Calculated properties

| Crystal | Symmetry | Functional | Direct absorption onset at α = 1 μm⁻¹ [eV] | Calculated excess of the optical onset over the energy gap [eV] | Direct absorption onset at α = 10 μm⁻¹ [eV] | Absorption coefficient at 589 nm from direct transitions [per μm] | Ideal solar cell efficiency η (thickness L = 0.5 μm, direct absorption) [%] |
|---|---|---|---|---|---|---|---|
| Fr₂SnO₃ | Cmcm, no. 63 | r2SCAN shifted to the HSE06 gap | 3.96 | 0.25 | 4.82 | 0.00 | 0.2 |
| CsK₂TlBr₆ | R3, no. 146 | r2SCAN+rVV10 shifted to the HSE06 gap | 3.02 | 0.10 | 3.11 | 0.00 | 4.1 |
| RbKNaBP₂ | C2/m, no. 12 | r2SCAN+rVV10 shifted to the HSE06 gap | 2.88 | 0.29 | 3.08 | 0.00 | 5.8 |
| K₂MoOCl₅ | Pnma, no. 62 | r2SCAN+U+rVV10 shifted to the HSE06 gap | 3.09 | 0.01 | 3.49 | 0.00 | 3.4 |
| YOAt | P4/nmm, no. 129 | r2SCAN+rVV10 shifted to the HSE06 gap | 4.07 | 0.46 | 4.42 | 0.00 | 0.0 |
| C₄H₁₆Cl₂N₈NiS₄ | I4, no. 79 | r2SCAN+rVV10 shifted to the HSE06 gap | 4.29 | 0.61 | 4.51 | 0.00 | 0.1 |
| SrCoF₆ | C2/m, no. 12 | r2SCAN+U shifted to the HSE06 gap | 3.79 | 0.13 | 4.45 | 0.00 | 0.3 |
| Th₂Te₃O₁₁ | P2₁/c, no. 14 | r2SCAN shifted to the HSE06 gap | 4.34 | 0.11 | 4.81 | 0.00 | 0.0 |
| Ba7Br2Cl12 | P-6 | r2SCAN+rVV10 shifted to the HSE06 gap | 6.26 | 0.34 | 6.76 | 0.00 | 0.0 |
| Rb6I2BrCl3 | C2/m | r2SCAN+rVV10 shifted to the HSE06 gap | 5.08 | 0.15 | 6.19 | 0.00 | 0.0 |
| CeTh₄O₁₀ | R-3m, no. 166 | r2SCAN shifted to the HSE06 gap | 3.67 | 0.13 | 3.79 | 0.00 | 0.7 |
| Cs6U5O12(AsO4)4 | P-1 | r2SCAN shifted to the HSE06 gap + SOC | 3.91 | 0.07 | 4.52 | 0.00 | 0.1 |